Simulation summary

## monoclinic Rb2BiHBr6 (No. 8)
r2SCAN+rVV10 results
unit cell volume (Z = 2): 655.0 Å³

## orthorhombic bromine(V) fluoride (BrF5) (No. 36)
DFT-LDA results
unit cell volume: 309.0 Å³
number of atoms in the cell: 24

## Ca2Pt2Pd2P3 (I-4m2)
GGA-PBEsol results
unit cell volume: 314.8 Å³
number of formula units Z: 2

## tetragonal Rb2PdS8 (No. 142)
r2SCAN+rVV10 results
unit cell volume (Z = 8): 2337 Å³
volume per atom: 26.56 Å³

## tetragonal Ca11Sb10 (No. 139)
r2SCAN+rVV10 results
unit cell volume: 2466 Å³
number of formula units Z: 4

## tetragonal AgHfPd (No. 129)
r2SCAN meta-GGA results
unit cell volume: 107.2 Å³
number of atoms in the cell: 6
volume per atom: 17.86 Å³

## orthorhombic Ba2Ag3Ga (No. 25)
HISS results
unit cell volume: 181.4 Å³
number of formula units Z: 1

## tetragonal Zr4AuAg (No. 123)
PET-OMAD-S (machine-learned potential) results
unit cell volume (Z = 1): 123.2 Å³
volume per atom: 20.53 Å³

## tetragonal In2PAs (No. 115)
r2SCAN meta-GGA results
unit cell volume: 108.3 Å³
number of atoms in the cell: 4

## triclinic Ti2SiS5 (No. 2)
r2SCAN+rVV10 results
unit cell volume (32 atoms): 589.8 Å³

## trigonal ScTi3N5 (No. 156)
r2SCAN meta-GGA results
unit cell volume: 678.5 Å³
number of atoms in the cell: 63

## Sb2SeTe2 (C2/m)
PBE+D3(BJ) results
unit cell volume (Z = 4): 579.7 Å³

## trigonal Cd3ZnSe3Te (No. 156)
r2SCAN meta-GGA results
unit cell volume: 230.4 Å³
number of formula units Z: 1

## Sc2Ag2AlGa (Amm2)
HSE06 hybrid DFT results
unit cell volume: 225.5 Å³
number of formula units Z: 2

## triclinic ZnLuGaSe2STe (No. 1)
GGA-PBEsol results
unit cell volume: 182.9 Å³
number of atoms in the cell: 7

## orthorhombic U2O2Cl5 (No. 65)
GGA-PBEsol results
unit cell volume (18 atoms): 464.7 Å³

## MnCrTe2I (Pnma)
r2SCAN+rVV10 results
unit cell volume (Z = 4): 554.2 Å³
volume per atom: 27.71 Å³

## tetragonal AuPb2 (No. 140)
RPBE results
unit cell volume: 334.1 Å³
number of atoms in the cell: 12

## trigonal GaAl4BAs6 (No. 156)
HSE06 hybrid DFT results
unit cell volume: 256.1 Å³
number of atoms in the cell: 12
volume per atom: 21.34 Å³

## CuAu-ordered Ga2AsSb (No. 115)
revPBE+D3(BJ) results
unit cell volume (4 atoms): 102.1 Å³
volume per atom: 25.53 Å³

## rhombohedral CeZr2N4 (No. 166)
r2SCAN meta-GGA results
unit cell volume (hexagonal axes): 277.6 Å³
number of formula units Z: 3

## monoclinic SrHf3S6 (No. 12)
r2SCAN+rVV10 results
unit cell volume (Z = 2): 474.0 Å³

## CuGa2AsSe2 (I-4m2)
PET-MAD-S 1.6 (machine-learned potential) results
unit cell volume: 267.0 Å³
number of atoms in the cell: 12

## Sc5GaN6 (Cm)
PET-OMAD-S (machine-learned potential) results
unit cell volume (24 atoms): 328.8 Å³
volume per atom: 13.70 Å³

## orthorhombic Li2ZnBr2Cl2 (No. 35)
r2SCAN meta-GGA results
unit cell volume (Z = 2): 350.3 Å³

## tetragonal Be5PoTe4 (No. 82)
r2SCAN+rVV10 results
unit cell volume (20 atoms): 457.4 Å³
volume per atom: 22.87 Å³

## hexagonal trisodium orthovanadate (Na3VO4) (No. 186)
r2SCAN meta-GGA results
unit cell volume (16 atoms): 238.1 Å³
volume per atom: 14.88 Å³

## hexagonal SrMgOTe (No. 186)
HSE06 hybrid DFT results
unit cell volume (8 atoms): 197.9 Å³

## cubic SrYRh4 (No. 216)
r2SCAN meta-GGA results
unit cell volume: 436.6 Å³
number of atoms in the cell: 24
volume per atom: 18.19 Å³

## LiAgCl2 (P3m1)
PET-OMat-S (machine-learned potential) results
unit cell volume (Z = 1): 97.19 Å³

## SrTlGaP2 (C2/m)
r2SCAN meta-GGA results
unit cell volume: 500.3 Å³
number of atoms in the cell: 20

## trigonal Co6NiTa2Sn2 (No. 156)
GGA-PBEsol results
unit cell volume: 147.7 Å³
number of atoms in the cell: 11
volume per atom: 13.42 Å³